Formula  Space group  Functional  Result
rhombohedral Li4AlRh3O8  #166  r2SCAN with spin–orbit coupling  energy separation of the spin-split valence bands 0.00 meV; spin-splitting parameter α of the valence band 0.00 eV Å; conduction-band spin splitting Δ_c 0.00 meV; spin-splitting strength α in the conduction band 0.00 eV Å
tetragonal Cs4InSbBr12  #123  r2SCAN with spin–orbit coupling  energy separation of the spin-split valence bands 0.00 meV; spin-splitting parameter α of the valence band 0.00 eV Å; conduction-band spin splitting Δ_c 0.00 meV; spin-splitting strength α in the conduction band 0.00 eV Å
RbAsF4  P21  r2SCAN with spin–orbit coupling  energy separation of the spin-split valence bands 2 meV; conduction-band spin splitting Δ_c 11 meV
triclinic C11H9BrCl2O2  #2  r2SCAN with spin–orbit coupling  energy separation of the spin-split valence bands 0.00 meV; spin-splitting parameter α of the valence band 0.00 eV Å; conduction-band spin splitting Δ_c 0.00 meV; spin-splitting strength α in the conduction band 0.00 eV Å